Simulation summary

Formula; Space group; Method; Result
Zr2MoAg; P4/mmm; DFT (PBEsol); volume of the unit cell (Z = 1) 75.20 Å³
Rb2BaZn2S4; P-1; r2SCAN meta-GGA; "volume of the unit cell 262.0 Å³; number of formula units Z 1"